Simulation summary

CTiO4 in Cmmm, #65 by SCAN -> conventional cell volume (Z = 2) 97.56 Å³, volume per atom 8.130 Å³
aluminium telluride (Al2Te3) in R-3, #148 by SevenNet-l3i5 (machine-learned potential) -> conventional cell volume (hexagonal axes, 30 atoms) 819.4 Å³
ScAlSe3 in Cmc21, #36 by r²SCAN+D3(BJ) -> conventional cell volume 469.3 Å³, number of formula units Z 4, volume per atom 23.46 Å³
stannite Cu2HgSiTe4 in I-42m, #121 by vdW-DF-cx -> conventional cell volume 444.3 Å³, number of atoms in the cell 16, volume per atom 27.77 Å³
InGaNAs in P3m1 by PET-OMat-S (machine-learned potential) -> conventional cell volume 78.68 Å³, number of formula units Z 1, volume per atom 19.67 Å³
YbNiIn5 in P4/mmm, #123 by PBEsol -> conventional cell volume 151.2 Å³, number of atoms in the cell 7, volume per atom 21.60 Å³
Ba2TiPbO6 in P4/mmm, #123 by PBEsol -> conventional cell volume 140.7 Å³, number of atoms in the cell 10, volume per atom 14.07 Å³
NaFeO2 in C2/m by PET-OMat-S (machine-learned potential) (remark: doubtful) -> conventional cell volume 87.83 Å³, number of atoms in the cell 8
Au4Zn in I4/m, #87 by PBE -> conventional cell volume 173.5 Å³, number of formula units Z 2, volume per atom 17.35 Å³
Zr4AuAlN2 in P-6m2 by PBEsol -> conventional cell volume (Z = 1) 128.6 Å³
Cs2CaTe2 in Ibam, #72 by OFR2 -> conventional cell volume 964.2 Å³, number of atoms in the cell 20, volume per atom 48.21 Å³
Pt2TeSSe2 in C2/m, #12 by rVV10 -> conventional cell volume 552.6 Å³, number of atoms in the cell 24